Simulation summary

Compound	Functional	Interface energy [J/m²]
RhSi/Si(001), with segregated Al	r2SCAN	1.14
VPt/AlGaAs$_2$(001)	r2SCAN	0.86
ErGa3 on c-BN(001)	r2SCAN	3.05
Ir/diamond(111)	r2SCAN	3.43
LaPd$_5$/AlGaN$_2$(10-10)	r2SCAN	1.00
Ta2AlC on α-Ga2O3(0001)	r2SCAN	-2.83
CoIn$_2$/β-Ga$_2$O$_3$(100)	r2SCAN	1.01
IrSn on In2AsP(001)	r2SCAN	0.82
Al/CdTe(110)	r2SCAN	0.811
Ta$_5$B$_6$/In$_2$AsP(001)	r2SCAN	1.27
Ti$_2$Pd$_3$/4H-SiC(0001)	r2SCAN	1.57
Mg$_2$La/AlGaSb$_2$(110)	r2SCAN	-0.94
Sc5Pb3 on AlGaN2(0001)	r2SCAN	0.21
LuB$_2$/GaP(110)	r2SCAN	1.09
Gd$_5$Si$_3$/Si(001)	r2SCAN	0.41
Ti2Pd on AlGaAs2(110)	r2SCAN	0.52
RhGa on AlGaN2(0001)	r2SCAN	1.94
In/CdS(10-10)	r2SCAN	-0.110
TiSi on AlSb(110)	r2SCAN	1.23
RhGa/c-BN(001)	r2SCAN	4.31
OsO$_2$/SiGe(110)	r2SCAN	-4.28
Pd$_2$Ge/SiGe(110)	r2SCAN	0.95
Ta$_2$AlC/GaN(0001)	r2SCAN	-0.94
Au/GaSb(001)	r2SCAN	0.365
Mo$_2$C/GaP(110)	r2SCAN	1.24
Sr/6H-SiC(0001)	r2SCAN	1.34
VRh$_3$/SiGe(001)	r2SCAN	-0.70
TiPt$_3$/N-terminated diamond(001)	r2SCAN	3.31
ReB$_2$/AlAs(001)	r2SCAN	3.03
HfSi/Si(001), with segregated Al	r2SCAN	1.75
Hf$_5$Ga$_3$/Ga$_2$AsP(001)	r2SCAN	-0.04
ZrSi$_2$/H-terminated diamond(001)	r2SCAN	1.90